{"compound": "CsHoZnSe3", "space_group": "Cmcm, orthorhombic", "method": "r²SCAN+rVV10", "electron mass (along a) [m_e]": 0.25, "electron mass (along c) [m_e]": 1.3, "electron mass (along b) [m_e]": 2.2}
{"compound": "Mn4CrF10", "space_group": "R-3m", "method": "r²SCAN+U", "electron mass (in the ab plane) [m_e]": 0.51, "electron mass (along c) [m_e]": 0.70}
{"compound": "Ba2Cu2ThTe5", "space_group": "C2/m", "method": "r²SCAN+rVV10", "electron mass (along b) [m_e]": 0.33, "electron mass (at 3° from [10−1]) [m_e]": 0.35, "electron mass (at 20° from [101]) [m_e]": 1.2}
{"compound": "CsRbNpBr6", "space_group": "P-31c", "method": "r²SCAN+rVV10", "electron mass (along c) [m_e]": 31}
{"compound": "PS2", "space_group": "C2", "method": "r²SCAN+rVV10", "electron mass (at 5° from a) [m_e]": 0.79, "electron mass (along b) [m_e]": 0.80, "electron mass (at 5° from the normal to the ab plane) [m_e]": 0.97}
{"compound": "KAcPdO3", "space_group": "C2/m", "method": "DFT (r2SCAN)", "electron mass (along b) [m_e]": 0.17, "electron mass (along a) [m_e]": 1.9}
{"compound": "YZr3F15", "space_group": "P-1, triclinic", "method": "DFT (r2SCAN)", "electron mass (at 3° from a) [m_e]": 11}
{"compound": "lead magnoniobate", "space_group": "Cm, monoclinic", "method": "DFT (r2SCAN)", "electron mass (along a) [m_e]": 0.52, "electron mass (along b) [m_e]": 1.9, "electron mass (along c) [m_e]": 16}
{"compound": "C10H6N2O4S", "space_group": "P-1, triclinic", "method": "r²SCAN+rVV10", "electron mass (at 12° from a) [m_e]": 1.3, "electron mass (at 8° from b) [m_e]": 5.0, "electron mass (normal to the ab plane) [m_e]": 29}
{"compound": "PaO(AsO4)", "space_group": "C2/c, monoclinic", "method": "DFT (r2SCAN)", "electron mass (along c) [m_e]": 14}
{"compound": "BaMnS2", "space_group": "Pnma, orthorhombic", "method": "r²SCAN+rVV10", "electron mass (along b) [m_e]": 0.45, "electron mass (along c) [m_e]": 0.86, "electron mass (along a) [m_e]": 1.2}
{"compound": "SrSn3Se4", "space_group": "Pm, monoclinic", "method": "r²SCAN+rVV10", "electron mass (along b) [m_e]": 0.22, "electron mass (at 11° from the normal to the bc plane) [m_e]": 0.26, "electron mass (at 11° from c) [m_e]": 0.35}
{"compound": "Cs2GaSb2", "space_group": "Pnma, orthorhombic", "method": "r²SCAN+rVV10", "electron mass (along c) [m_e]": 0.31, "electron mass (along a) [m_e]": 0.75, "electron mass (along b) [m_e]": 1.5}
{"compound": "Dy4B6O15", "space_group": "C2/c, monoclinic", "method": "DFT (r2SCAN)", "electron mass (along a) [m_e]": 0.82, "electron mass (along b) [m_e]": 1.9}
{"compound": "BaCuInS3", "space_group": "Cmcm, orthorhombic", "method": "DFT (r2SCAN)", "electron mass (along a) [m_e]": 0.26, "electron mass (along b) [m_e]": 0.32, "electron mass (along c) [m_e]": 0.40}
{"compound": "TlTaBr6", "space_group": "C2/c", "method": "r²SCAN+rVV10", "electron mass (at 13° from [101]) [m_e]": 0.93, "electron mass (along b) [m_e]": 1.7, "electron mass (at 17° from [10−1]) [m_e]": 3.2}
{"compound": "KLi3O2", "space_group": "P2_1/c, monoclinic", "method": "DFT (r2SCAN)", "electron mass (along a) [m_e]": 0.56, "electron mass (along b) [m_e]": 0.63, "electron mass (along c) [m_e]": 0.65}
{"compound": "Rb2Bi2NpS6", "space_group": "C2/m, monoclinic", "method": "r²SCAN+rVV10", "electron mass (along b) [m_e]": 17, "electron mass (at 2° from a) [m_e]": 38}
{"compound": "GeAs2Te4", "space_group": "Pnma, orthorhombic", "method": "r²SCAN+rVV10", "electron mass (along b) [m_e]": 0.25, "electron mass (along c) [m_e]": 0.47, "electron mass (along a) [m_e]": 0.51}
{"compound": "C14H13IN2O3", "space_group": "P-1, triclinic", "method": "r²SCAN+rVV10", "electron mass (at 19° from the normal to the bc plane) [m_e]": 10, "electron mass (at 11° from the normal to the ac plane) [m_e]": 13, "electron mass (at 19° from c) [m_e]": 21}
{"compound": "Na3Ho2BiO6", "space_group": "C2/m", "method": "DFT (r2SCAN)", "electron mass (at 17° from c) [m_e]": 2.9, "electron mass (along b) [m_e]": 4.6, "electron mass (at 17° from the normal to the bc plane) [m_e]": 6.2}
{"compound": "KAgTeF6", "space_group": "P3, trigonal", "method": "DFT (r2SCAN)", "electron mass (in the ab plane) [m_e]": 3.0, "electron mass (along c) [m_e]": 1.2}
{"compound": "Mn3OF8", "space_group": "P-1, triclinic", "method": "r²SCAN+U", "electron mass (at 4° from [1−10]) [m_e]": 2.0, "electron mass (at 19° from [110]) [m_e]": 9.2, "electron mass (at 19° from the normal to the ab plane) [m_e]": 34}
{"compound": "CaGeS2", "space_group": "Pmn2_1, orthorhombic", "method": "DFT (r2SCAN)", "electron mass (along c) [m_e]": 0.22, "electron mass (along a) [m_e]": 0.44, "electron mass (along b) [m_e]": 31}
{"compound": "Tl3Bi2CrSe6", "space_group": "C2/m, monoclinic", "method": "r²SCAN+rVV10", "electron mass (at 6° from [10−1]) [m_e]": 0.29, "electron mass (at 12° from [101]) [m_e]": 0.50, "electron mass (along b) [m_e]": 0.57}
{"compound": "GdIn3S6", "space_group": "P2_1/m, monoclinic", "method": "DFT (r2SCAN)", "electron mass (at 7° from [10−1]) [m_e]": 0.23, "electron mass (along b) [m_e]": 0.24, "electron mass (at 5° from [101]) [m_e]": 0.40}
{"compound": "RbLaHgSe3", "space_group": "Cmcm, orthorhombic", "method": "r²SCAN+rVV10", "electron mass (along a) [m_e]": 0.22, "electron mass (along c) [m_e]": 0.26, "electron mass (along b) [m_e]": 0.39}
{"compound": "NaEu(C2O4)(SO3)·3H2O", "space_group": "P-1", "method": "r²SCAN+rVV10", "electron mass (at 16° from the normal to the ab plane) [m_e]": 9.2, "electron mass (at 5° from [1−10]) [m_e]": 22}
{"compound": "Na2YAcS4", "space_group": "P2/m, monoclinic", "method": "r²SCAN+rVV10", "electron mass (at 8° from c) [m_e]": 0.48, "electron mass (along b) [m_e]": 0.60, "electron mass (at 8° from the normal to the bc plane) [m_e]": 0.86}
{"compound": "RbSb(CO3)2", "space_group": "C2/c, monoclinic", "method": "DFT (r2SCAN)", "electron mass (at 10° from c) [m_e]": 3.4, "electron mass (at 10° from the normal to the bc plane) [m_e]": 11, "electron mass (along b) [m_e]": 16}
{"compound": "Os2OF8", "space_group": "C2/m, monoclinic", "method": "r²SCAN+rVV10", "electron mass (at 4° from the normal to the ab plane) [m_e]": 2.4, "electron mass (at 4° from a) [m_e]": 34}
{"compound": "Na2AcIO6", "space_group": "P21/c", "method": "DFT (r2SCAN)", "electron mass (along b) [m_e]": 0.59, "electron mass (at 8° from the normal to the bc plane) [m_e]": 0.60, "electron mass (at 8° from c) [m_e]": 0.66}